DFT results

Compound & Symmetry & Theory & Total spin mag. moment incl. SO coupling [μB per formula unit] \\
\hline
Ti₂Fe₂RuIrAl₂ & P4̄m2, no. 115 & r2SCAN meta-GGA & 0.67 \\
Y4AlSb & F-43m & r2SCAN meta-GGA & 0.78 \\
La4CuTe3 & P2/c & r2SCAN+rVV10 & 0.56 \\
Hf2Fe12P7 & P-6 & r2SCAN meta-GGA & 0.27 \\